HSE06+SOC gives electrons as charge carriers in chalcopyrite AgInTe2 a Seebeck coefficient at 600 K (doping 1e+18 per cm³) of -274 μV/K and a Seebeck coefficient at 600 K (doping 1e+19 per cm³) of -114 μV/K. HSE06+SOC predicts that holes in Ag2In2Te3S (C2) has a Seebeck coefficient at 600 K (doping 1e+18 per cm³) of 556 μV/K, a Seebeck coefficient at 600 K (doping 1e+19 per cm³) of 362 μV/K, a Seebeck coefficient at 600 K (doping 1e+20 per cm³) of 193 μV/K and a Seebeck coefficient at 600 K (doping 1e+21 per cm³) of 76 μV/K. HSE06+SOC gives holes in BaYSe2F (P4/mmm) a Seebeck coefficient at 600 K (doping 1e+18 per cm³) of 530 μV/K, a Seebeck coefficient at 600 K (doping 1e+19 per cm³) of 335 μV/K, a Seebeck coefficient at 600 K (doping 1e+20 per cm³) of 165 μV/K and a Seebeck coefficient at 600 K (doping 1e+21 per cm³) of 92 μV/K. HSE06+SOC predicts that p-type carriers in Bi2Sb2S3 (#166) has a Seebeck coefficient at 600 K (doping 1e+18 per cm³) of 4 μV/K, a Seebeck coefficient at 600 K (doping 1e+19 per cm³) of 172 μV/K, a Seebeck coefficient at 600 K (doping 1e+20 per cm³) of 178 μV/K and a Seebeck coefficient at 600 K (doping 1e+21 per cm³) of 40 μV/K. HSE06+SOC predicts that p-type carriers in monoclinic Ga2S3 has a Seebeck coefficient at 600 K (doping 1e+18 per cm³) of 692 μV/K, a Seebeck coefficient at 600 K (doping 1e+19 per cm³) of 493 μV/K, a Seebeck coefficient at 600 K (doping 1e+20 per cm³) of 298 μV/K and a Seebeck coefficient at 600 K (doping 1e+21 per cm³) of 122 μV/K. r²SCAN+SOC gives p-type carriers in Sr4OF6 (#137) (remark: The holes are so heavy that they may hop rather than move in bands, which the calculation assumes) a Seebeck coefficient at 600 K (doping 1e+18 per cm³) of 884 μV/K, a Seebeck coefficient at 600 K (doping 1e+19 per cm³) of 686 μV/K, a Seebeck coefficient at 600 K (doping 1e+20 per cm³) of 487 μV/K and a Seebeck coefficient at 600 K (doping 1e+21 per cm³) of 286 μV/K. r²SCAN+SOC gives electrons in BaGa2GeSe6 (P1) a Seebeck coefficient at 600 K (doping 1e+18 per cm³) of -679 μV/K, a Seebeck coefficient at 600 K (doping 1e+19 per cm³) of -481 μV/K, a Seebeck coefficient at 600 K (doping 1e+20 per cm³) of -284 μV/K and a Seebeck coefficient at 600 K (doping 1e+21 per cm³) of -102 μV/K. HSE06+SOC gives electrons as charge carriers in Hf2TiNi4Sb4 (#121) a Seebeck coefficient at 600 K (doping 1e+18 per cm³) of -623 μV/K, a Seebeck coefficient at 600 K (doping 1e+19 per cm³) of -447 μV/K, a Seebeck coefficient at 600 K (doping 1e+20 per cm³) of -255 μV/K and a Seebeck coefficient at 600 K (doping 1e+21 per cm³) of -102 μV/K. r²SCAN+SOC predicts that p-type carriers in PbV2O6 (#12) has a Seebeck coefficient at 600 K (doping 1e+18 per cm³) of 761 μV/K, a Seebeck coefficient at 600 K (doping 1e+19 per cm³) of 563 μV/K, a Seebeck coefficient at 600 K (doping 1e+20 per cm³) of 364 μV/K and a Seebeck coefficient at 600 K (doping 1e+21 per cm³) of 166 μV/K. r²SCAN+SOC gives electrons in Nb3Cr3C (Fd-3m) (remark: The undoped crystal's own electrons and holes change the coefficient by 10 μV/K or more up to 10²¹ per cm³ at 300 K, up to 10²¹ at 600 K and up to 10²¹ at 900 K, and the second set's often at heavier doping and lower temperature too. Those values hang on the overlap, and on giving electrons and holes the same relaxation time. r2SCAN can close a real gap. HSE06 gives these bands no gap) a Seebeck coefficient at 600 K (doping 1e+18 per cm³) of -17 μV/K, a Seebeck coefficient at 600 K (doping 1e+19 per cm³) of -17 μV/K, a Seebeck coefficient at 600 K (doping 1e+20 per cm³) of -19 μV/K and a Seebeck coefficient at 600 K (doping 1e+21 per cm³) of -37 μV/K. HSE06+SOC gives electrons as charge carriers in delafossite AgScO2 a Seebeck coefficient at 600 K (doping 1e+18 per cm³) of -554 μV/K, a Seebeck coefficient at 600 K (doping 1e+19 per cm³) of -358 μV/K, a Seebeck coefficient at 600 K (doping 1e+20 per cm³) of -174 μV/K and a Seebeck coefficient at 600 K (doping 1e+21 per cm³) of -77 μV/K. r²SCAN+SOC gives p-type carriers in KTlO (#12) a Seebeck coefficient at 600 K (doping 1e+18 per cm³) of 720 μV/K, a Seebeck coefficient at 600 K (doping 1e+19 per cm³) of 522 μV/K, a Seebeck coefficient at 600 K (doping 1e+20 per cm³) of 326 μV/K and a Seebeck coefficient at 600 K (doping 1e+21 per cm³) of 145 μV/K. r²SCAN+SOC predicts that holes in Ba4ZrN4 (P-1) (remark: The undoped crystal's own electrons and holes change the coefficient by 10 μV/K or more up to 10¹⁸ per cm³ at 900 K, and the second set's often at heavier doping and lower temperature too. Those values hang on the gap, and on giving electrons and holes the same relaxation time. r2SCAN usually makes a gap too narrow) has a Seebeck coefficient at 600 K (doping 1e+18 per cm³) of 659 μV/K, a Seebeck coefficient at 600 K (doping 1e+19 per cm³) of 461 μV/K, a Seebeck coefficient at 600 K (doping 1e+20 per cm³) of 269 μV/K and a Seebeck coefficient at 600 K (doping 1e+21 per cm³) of 105 μV/K. HSE06+SOC predicts that electrons in RhPO4 (Imma) has a Seebeck coefficient at 600 K (doping 1e+18 per cm³) of -724 μV/K, a Seebeck coefficient at 600 K (doping 1e+19 per cm³) of -526 μV/K, a Seebeck coefficient at 600 K (doping 1e+20 per cm³) of -328 μV/K and a Seebeck coefficient at 600 K (doping 1e+21 per cm³) of -128 μV/K. r²SCAN+SOC gives electrons in C6H15NO8 (P21) (remark: The electrons are so heavy that they may hop rather than move in bands, which the calculation assumes) a Seebeck coefficient at 600 K (doping 1e+18 per cm³) of -754 μV/K, a Seebeck coefficient at 600 K (doping 1e+19 per cm³) of -555 μV/K, a Seebeck coefficient at 600 K (doping 1e+20 per cm³) of -356 μV/K and a Seebeck coefficient at 600 K (doping 1e+21 per cm³) of -150 μV/K. HSE06+SOC gives electrons as charge carriers in Ca3Zr2O7 (#63) a Seebeck coefficient at 600 K (doping 1e+18 per cm³) of -573 μV/K, a Seebeck coefficient at 600 K (doping 1e+19 per cm³) of -375 μV/K, a Seebeck coefficient at 600 K (doping 1e+20 per cm³) of -186 μV/K and a Seebeck coefficient at 600 K (doping 1e+21 per cm³) of -58 μV/K. HSE06+SOC gives p-type carriers in Y2AgF7 (#166) (remark: The holes are so heavy that they may hop rather than move in bands, which the calculation assumes) a Seebeck coefficient at 600 K (doping 1e+18 per cm³) of 796 μV/K, a Seebeck coefficient at 600 K (doping 1e+19 per cm³) of 598 μV/K, a Seebeck coefficient at 600 K (doping 1e+20 per cm³) of 400 μV/K and a Seebeck coefficient at 600 K (doping 1e+21 per cm³) of 212 μV/K. HSE06+SOC predicts that holes in Mg6Ge2Si (Immm) has a Seebeck coefficient at 600 K (doping 1e+18 per cm³) of 326 μV/K, a Seebeck coefficient at 600 K (doping 1e+19 per cm³) of 419 μV/K, a Seebeck coefficient at 600 K (doping 1e+20 per cm³) of 234 μV/K and a Seebeck coefficient at 600 K (doping 1e+21 per cm³) of 84 μV/K. r²SCAN+SOC predicts that electrons as charge carriers in spinel ZnSc2S4 (remark: The undoped crystal's own electrons and holes change the coefficient by 10 μV/K or more up to 10¹⁸ per cm³ at 900 K, and the second set's often at heavier doping and lower temperature too. Those values hang on the gap, and on giving electrons and holes the same relaxation time. r2SCAN usually makes a gap too narrow. HSE06 gives these bands a gap of 1.53 eV) has a Seebeck coefficient at 600 K (doping 1e+18 per cm³) of -438 μV/K, a Seebeck coefficient at 600 K (doping 1e+19 per cm³) of -246 μV/K and a Seebeck coefficient at 600 K (doping 1e+20 per cm³) of -92 μV/K. HSE06+SOC predicts that electrons in Cs2GeSe4 (C2/m) has a Seebeck coefficient at 600 K (doping 1e+18 per cm³) of -641 μV/K, a Seebeck coefficient at 600 K (doping 1e+19 per cm³) of -443 μV/K, a Seebeck coefficient at 600 K (doping 1e+20 per cm³) of -245 μV/K and a Seebeck coefficient at 600 K (doping 1e+21 per cm³) of -55 μV/K. r²SCAN+SOC gives electrons as charge carriers in Bi2O2Se (#139) (remark: The undoped crystal's own electrons and holes change the coefficient by 10 μV/K or more up to 10¹⁸ per cm³ at 600 K and up to 10¹⁹ at 900 K, and the second set's often at heavier doping and lower temperature too. Those values hang on the gap, and on giving electrons and holes the same relaxation time. r2SCAN usually makes a gap too narrow. HSE06 gives these bands a gap of 0.82 eV) a Seebeck coefficient at 600 K (doping 1e+18 per cm³) of -380 μV/K, a Seebeck coefficient at 600 K (doping 1e+19 per cm³) of -214 μV/K and a Seebeck coefficient at 600 K (doping 1e+20 per cm³) of -103 μV/K. HSE06+SOC predicts that electrons as charge carriers in cubic Zn3N2 has a Seebeck coefficient at 600 K (doping 1e+18 per cm³) of -292 μV/K and a Seebeck coefficient at 600 K (doping 1e+19 per cm³) of -124 μV/K. r²SCAN+SOC predicts that electrons as charge carriers in Cs3Bi (#225) (remark: The undoped crystal's own electrons and holes change the coefficient by 10 μV/K or more up to 10¹⁸ per cm³ at 900 K, and the second set's often at heavier doping and lower temperature too. Those values hang on the gap, and on giving electrons and holes the same relaxation time. r2SCAN usually makes a gap too narrow. HSE06 gives these bands a gap of 0.54 eV) has a Seebeck coefficient at 600 K (doping 1e+18 per cm³) of -354 μV/K, a Seebeck coefficient at 600 K (doping 1e+19 per cm³) of -176 μV/K and a Seebeck coefficient at 600 K (doping 1e+20 per cm³) of -95 μV/K. r²SCAN+SOC gives p-type carriers in Na6(SO4)2ClF (#225) (remark: The holes are so heavy that they may hop rather than move in bands, which the calculation assumes) a Seebeck coefficient at 600 K (doping 1e+18 per cm³) of 929 μV/K, a Seebeck coefficient at 600 K (doping 1e+19 per cm³) of 731 μV/K, a Seebeck coefficient at 600 K (doping 1e+20 per cm³) of 532 μV/K and a Seebeck coefficient at 600 K (doping 1e+21 per cm³) of 331 μV/K. HSE06+SOC gives p-type carriers in ReTe2 (#2) a Seebeck coefficient at 600 K (doping 1e+18 per cm³) of 619 μV/K, a Seebeck coefficient at 600 K (doping 1e+19 per cm³) of 426 μV/K, a Seebeck coefficient at 600 K (doping 1e+20 per cm³) of 232 μV/K and a Seebeck coefficient at 600 K (doping 1e+21 per cm³) of 63 μV/K. HSE06+SOC gives p-type carriers in Zn2Ta2O7 (#12) a Seebeck coefficient at 600 K (doping 1e+18 per cm³) of 792 μV/K, a Seebeck coefficient at 600 K (doping 1e+19 per cm³) of 594 μV/K, a Seebeck coefficient at 600 K (doping 1e+20 per cm³) of 396 μV/K and a Seebeck coefficient at 600 K (doping 1e+21 per cm³) of 202 μV/K. HSE06+SOC predicts that p-type carriers in La4Bi2O9 (#1) has a Seebeck coefficient at 600 K (doping 1e+18 per cm³) of 721 μV/K, a Seebeck coefficient at 600 K (doping 1e+19 per cm³) of 523 μV/K, a Seebeck coefficient at 600 K (doping 1e+20 per cm³) of 324 μV/K and a Seebeck coefficient at 600 K (doping 1e+21 per cm³) of 126 μV/K. HSE06+SOC predicts that electrons as charge carriers in BiS2 (#12) has a Seebeck coefficient at 600 K (doping 1e+18 per cm³) of -602 μV/K, a Seebeck coefficient at 600 K (doping 1e+19 per cm³) of -404 μV/K, a Seebeck coefficient at 600 K (doping 1e+20 per cm³) of -211 μV/K and a Seebeck coefficient at 600 K (doping 1e+21 per cm³) of -55 μV/K. HSE06+SOC gives p-type carriers in AgCuIn2S4 (#82) a Seebeck coefficient at 600 K (doping 1e+18 per cm³) of 702 μV/K, a Seebeck coefficient at 600 K (doping 1e+19 per cm³) of 504 μV/K, a Seebeck coefficient at 600 K (doping 1e+20 per cm³) of 308 μV/K and a Seebeck coefficient at 600 K (doping 1e+21 per cm³) of 131 μV/K. r²SCAN+SOC predicts that p-type carriers in Ba2Cd2As3 (#12) (remark: The undoped crystal's own electrons and holes change the coefficient by 10 μV/K or more up to 10¹⁹ per cm³ at 600 K and up to 10¹⁹ at 900 K, and the second set's often at heavier doping and lower temperature too. Those values, of which some even have their sign reversed, hang on the gap, and on giving electrons and holes the same relaxation time. r2SCAN usually makes a gap too narrow. HSE06 gives these bands a gap of 0.65 eV) has a Seebeck coefficient at 600 K (doping 1e+18 per cm³) of 82 μV/K, a Seebeck coefficient at 600 K (doping 1e+19 per cm³) of 316 μV/K, a Seebeck coefficient at 600 K (doping 1e+20 per cm³) of 153 μV/K and a Seebeck coefficient at 600 K (doping 1e+21 per cm³) of 7 μV/K. r²SCAN+SOC gives p-type carriers in SrCuNb2O6F (#119) (remark: The undoped crystal's own electrons and holes change the coefficient by 10 μV/K or more up to 10²⁰ per cm³ at 300 K, up to 10²¹ at 600 K and up to 10²¹ at 900 K, and the second set's often at heavier doping and lower temperature too. Those values, of which some even have their sign reversed, hang on the gap, and on giving electrons and holes the same relaxation time. r2SCAN usually makes a gap too narrow. HSE06 gives these bands a gap of 1.28 eV; The holes are so heavy that they may hop rather than move in bands, which the calculation assumes) a Seebeck coefficient at 600 K (doping 1e+18 per cm³) of -200 μV/K, a Seebeck coefficient at 600 K (doping 1e+19 per cm³) of -201 μV/K, a Seebeck coefficient at 600 K (doping 1e+20 per cm³) of -188 μV/K and a Seebeck coefficient at 600 K (doping 1e+21 per cm³) of 115 μV/K. HSE06+SOC predicts that electrons in Na2HgO2 (I4/mmm) has a Seebeck coefficient at 600 K (doping 1e+18 per cm³) of -668 μV/K, a Seebeck coefficient at 600 K (doping 1e+19 per cm³) of -470 μV/K, a Seebeck coefficient at 600 K (doping 1e+20 per cm³) of -272 μV/K and a Seebeck coefficient at 600 K (doping 1e+21 per cm³) of -84 μV/K.